DFT results

ScPd3Zn2 in Cmmm; r2SCAN meta-GGA; occupation n_3d per Sc atom: 1.9; Sc 3d-band center vs. E$_F$ (occupied states): -3.14 eV; occupation n_4d per Pd atom: 9.4; Pd 4d-band center vs. E$_F$ (occupied states): -3.71 eV; occupation n_3d per Zn atom: 10; Zn 3d-band center vs. E$_F$ (occupied states): -7.66 eV
C$_{10}$H$_{12}$N$_2$NiO$_6$S$_2$ in P$\bar{1}$; r²SCAN+rVV10; occupation n_2p per C atom: 2.7; band center ε_2p − E$_{VBM}$ of occupied C states: -5.55 eV; occupation n_2p per O atom: 4.9; band center ε_2p − E$_{VBM}$ of occupied O states: -4.19 eV; occupation n_3p per S atom: 2.3; band center ε_3p − E$_{VBM}$ of occupied S states: -5.35 eV